crystal & space group & method & result \\
\hline
Pd2VAl & P4/mmm & r2SCAN meta-GGA & net magnetic moment 0.0 μB per atom \\
hexagonal TbCuIn & No. 189 & r2SCAN meta-GGA & permittivity at 633 nm (ε1) 0.86; permittivity at 633 nm (ε2) 17 \\